When Li3Cu4SnO8 (space group C2/m) is calculated with DFT-r2SCAN, the minimum Cu–O interatomic distance is 1.92 angstrom, the minimum Li–O interatomic distance is 2.04 angstrom and the minimum Sn–O interatomic distance is 2.05 angstrom. When K3FeO2 (space group P41212) is calculated with DFT-r2SCAN, the minimum Fe–O interatomic distance is 1.77 angstrom and the minimum K–O interatomic distance is 2.53 angstrom. We ran r2SCAN+rVV10 on RbCrP2Se4S3 (space group C2) and found that its minimum P–S interatomic distance is 2.02 angstrom, its minimum P–Se interatomic distance is 2.18 angstrom, its minimum Cr–S interatomic distance is 2.43 angstrom and its minimum Rb–S interatomic distance is 3.46 angstrom. We ran r2SCAN+rVV10 on W3MoTe2Se2S4 (space group P3m1) and found that its minimum Mo–S interatomic distance is 2.43 angstrom, its minimum W–S interatomic distance is 2.43 angstrom, its minimum W–Se interatomic distance is 2.53 angstrom and its minimum W–Te interatomic distance is 2.69 angstrom. We ran r2SCAN+U on KBaCrO4 (space group Pnma) and found that its minimum Cr–O interatomic distance is 1.69 angstrom, its minimum Ba–O interatomic distance is 2.69 angstrom and its minimum K–O interatomic distance is 2.75 angstrom. When BaEuAg2Se2F2 (space group P4mm) is calculated with DFT-r2SCAN, the minimum Eu–F interatomic distance is 2.51 angstrom, the minimum Ba–F interatomic distance is 2.65 angstrom and the minimum Ag–Se interatomic distance is 2.77 angstrom. When WO(P2O7) (space group C2/m) is calculated with r2SCAN+rVV10, the minimum P–O interatomic distance is 1.46 angstrom and the minimum W–O interatomic distance is 1.69 angstrom. We ran r2SCAN+rVV10 on TiV3Se8 (space group R-3m) and found that its minimum V–Se interatomic distance is 2.50 angstrom and its minimum Ti–Se interatomic distance is 2.53 angstrom. When Ra3ZnGe2O8 (space group P-3m1) is calculated with DFT-r2SCAN, the minimum Ge–O interatomic distance is 1.72 angstrom, the minimum Zn–O interatomic distance is 2.17 angstrom and the minimum Ra–O interatomic distance is 2.59 angstrom. We ran r2SCAN+rVV10 on KLiSn2Cl6 (space group P1) and found that its minimum Li–Cl interatomic distance is 2.47 angstrom, its minimum Sn–Cl interatomic distance is 2.54 angstrom and its minimum K–Cl interatomic distance is 3.06 angstrom. When YPuAs2 (space group R-3m) is calculated with DFT-r2SCAN, the minimum Y–As interatomic distance is 2.93 angstrom and the minimum Pu–As interatomic distance is 2.96 angstrom. When RbPuH2Cl8 (space group P-1) is calculated with r2SCAN+rVV10, the minimum H–Cl interatomic distance is 1.30 angstrom, the minimum Pu–Cl interatomic distance is 2.50 angstrom and the minimum Rb–Cl interatomic distance is 3.23 angstrom. We ran DFT-r2SCAN on Y4Ag3Al (space group P4/mmm) and found that its minimum Y–Ag interatomic distance is 3.13 angstrom and its minimum Y–Al interatomic distance is 3.14 angstrom. When Rb3AuSe2 (space group R-3c) is calculated with r2SCAN+rVV10, the minimum Au–Se interatomic distance is 2.43 angstrom and the minimum Rb–Se interatomic distance is 3.43 angstrom. When Ba4PaRu3O12 (space group Cm) is calculated with DFT-r2SCAN, the minimum Ru–O interatomic distance is 1.98 angstrom, the minimum Pa–O interatomic distance is 2.15 angstrom and the minimum Ba–O interatomic distance is 2.74 angstrom. We ran DFT-r2SCAN on Y4PdPt3 (space group Pmm2) and found that its minimum Pd–Pt interatomic distance is 2.86 angstrom, its minimum Y–Pt interatomic distance is 2.86 angstrom and its minimum Y–Pd interatomic distance is 2.92 angstrom.